Computed values

formula & space group & case & method & volume [Å³/atom] \\
\hline
rhombohedral Na$_{3}$Sc$_{3}$RhO$_{8}$ & R$\bar{3}$m & - & r²SCAN & 12 \\
cubic NiGaSn & F$\bar{4}$3m & - & GGA-PBEsol & 17 \\
monoclinic CaPbBi$_{4}$Nb$_{4}$O$_{18}$ & Cm & - & HSE & 14 \\
CsIBr & Cm & Cm order with 100% unlike pairs & HSE & 55 \\
orthorhombic Co$_{2}$PtNiAlSi & I2$_{1}$2$_{1}$2$_{1}$ & - & GGA-PBEsol & 13 \\
tetragonal Ti$_{4}$Mo & I4/m & - & GGA-PBEsol & 16 \\
monoclinic CoPd$_{4}$Ni$_{8}$ & C2/m & - & GGA-PBEsol & 12 \\
HfTi4N6 & Cmcm & - & r²SCAN & 10 \\